r²SCAN gives Au2GeSb (space group R-3m) a small-sphere absorption in water over the 400–700 nm range of 7.1 μm²/μm³ and a small-sphere absorption in water over the 700–1350 nm range of 1.7 μm²/μm³.

r²SCAN gives Au2ZnAl6 (space group Immm) a small-sphere absorption in water over the 400–700 nm range of 9.4 μm²/μm³ and a small-sphere absorption in water over the 700–1350 nm range of 11 μm²/μm³.

r²SCAN+rVV10 predicts that Ba2Pt4BiSb3 (space group P-4m2) has a small-sphere absorption in water over the 400–700 nm range of 23 μm²/μm³ and a small-sphere absorption in water over the 700–1350 nm range of 7.3 μm²/μm³.

r²SCAN predicts that LaAgSi (space group Immm) has a small-sphere absorption in water over the 400–700 nm range of 18 μm²/μm³ and a small-sphere absorption in water over the 700–1350 nm range of 5.8 μm²/μm³.

r²SCAN predicts that RhCuGa2 (space group Cmme) has a small-sphere absorption in water over the 400–700 nm range of 10 μm²/μm³ and a small-sphere absorption in water over the 700–1350 nm range of 2.7 μm²/μm³.

r²SCAN gives Sr2Cu3Ga5 (space group Ibam) a small-sphere absorption in water over the 400–700 nm range of 25 μm²/μm³ and a small-sphere absorption in water over the 700–1350 nm range of 4.6 μm²/μm³.

r²SCAN predicts that Ga3Al4 (space group Immm) has a small-sphere absorption in water over the 400–700 nm range of 1.8 μm²/μm³ and a small-sphere absorption in water over the 700–1350 nm range of 0.69 μm²/μm³.

r²SCAN gives LaNiZn2 (space group Cmcm) a small-sphere absorption in water over the 400–700 nm range of 14 μm²/μm³ and a small-sphere absorption in water over the 700–1350 nm range of 5.9 μm²/μm³.

r²SCAN gives LaRh5SbP2 (space group P4/mmm) a small-sphere absorption in water over the 400–700 nm range of 16 μm²/μm³ and a small-sphere absorption in water over the 700–1350 nm range of 6.4 μm²/μm³.

r²SCAN predicts that La2Ni3CuP4 (space group P-4m2) has a small-sphere absorption in water over the 400–700 nm range of 14 μm²/μm³ and a small-sphere absorption in water over the 700–1350 nm range of 7.6 μm²/μm³.

r²SCAN gives Sr4Ag5Zn2 (space group P2/m) a small-sphere absorption in water over the 400–700 nm range of 31 μm²/μm³ and a small-sphere absorption in water over the 700–1350 nm range of 6.8 μm²/μm³.

r²SCAN gives Sr2Ni4SbAs3 (space group P-4m2) a small-sphere absorption in water over the 400–700 nm range of 24 μm²/μm³ and a small-sphere absorption in water over the 700–1350 nm range of 8.5 μm²/μm³.